Computed values

Q: What does r2SCAN give for Cs2Li2SiO4 [P-1]?
A: The cell volume (Z = 2) is 287.4 Å³ and the volume per atom is 15.97 Å³.

Task: estimate the r2SCAN result for Cd3ZnTe4 [R3m].
Answer: unit cell volume (hexagonal axes) 805.2 Å³ and number of formula units Z 3

Q: What does PBE give for TmCo2As2 [P4/nmm]?
A: The unit cell volume is 154.9 Å³, the number of atoms in the cell is 10 and the volume per atom is 15.49 Å³.

Q: What does r2SCAN+rVV10 give for Ra2Ca2Bi2S [I4/mmm]?
A: The conventional cell volume (14 atoms) is 524.2 Å³.